Zr3PdNi3P4 (space group #6) by PET-OMat-S (machine-learned potential) → lowest optical phonon at the zone centre (negative if imaginary) 96.23 cm⁻¹
In3GaSbAs3 (space group #156) by PET-OMat-S (machine-learned potential) → lowest optical phonon at the zone centre (negative if imaginary) 21.88 cm⁻¹
CaYPtGa (space group Amm2) by HSE06 → lowest optical phonon at the zone centre (negative if imaginary) 90.96 cm⁻¹
CsLiGeF6 (space group #149), +1.5% biaxial strain parallel to (0001) by r²SCAN → lowest optical phonon at the zone centre (negative if imaginary) 48.76 cm⁻¹